Computed values

When Ba<sub>2</sub>SnTaO<sub>6</sub> (space group Fm-3m, No. 225) is calculated with r2SCAN, the unit cell volume is 598.8 Å³ and the number of atoms in the cell is 40. When CrTiHfN<sub>3</sub> (space group Imm2, No. 44) is calculated with PET-OMat-S (machine-learned potential), the unit cell volume is 122.0 Å³ and the number of atoms in the cell is 12. We ran r2SCAN+rVV10 on MgIn<sub>2</sub>N<sub>2</sub> (space group R-3m, No. 166) and found that its unit cell volume (hexagonal axes, Z = 3) is 216.3 Å³ and its volume per atom is 14.42 Å³. We ran r2SCAN on LiYCu<sub>2</sub>P<sub>2</sub> (space group P-3m1, No. 164) and found that its unit cell volume (Z = 1) is 89.82 Å³. We ran PBE+D3(BJ) on Al<sub>8</sub>Te<sub>3</sub>Se<sub>3</sub>S<sub>2</sub> (space group Pm, No. 6) and found that its unit cell volume is 416.6 Å³ and its number of atoms in the cell is 16. We ran PBE+D3(BJ) on rock-salt SrSe (space group Fm-3m) and found that its unit cell volume (8 atoms) is 243.6 Å³ and its volume per atom is 30.45 Å³. When PbHg<sub>3</sub>Te<sub>4</sub> (space group Amm2, No. 38) is calculated with PET-OMat-S (machine-learned potential), the unit cell volume (Z = 2) is 638.9 Å³. We ran PBE+U on CoMn<sub>2</sub>F<sub>6</sub> (space group C2/m, No. 12) and found that its unit cell volume (Z = 2) is 254.3 Å³. We ran AM05 on LaPt (space group Cmcm) and found that its unit cell volume (Z = 4) is 194.5 Å³. When SiO2 (space group I-4) is calculated with LDA, the unit cell volume (24 atoms) is 376.3 Å³ and the volume per atom is 15.68 Å³. When IrGa<sub>3</sub> (space group Pnma, No. 62) is calculated with PBE, the unit cell volume (Z = 4) is 267.4 Å³ and the volume per atom is 16.71 Å³. We ran PBEsol on HfWNb2O8 (space group Cmm2) and found that its unit cell volume is 282.0 Å³ and its number of atoms in the cell is 24.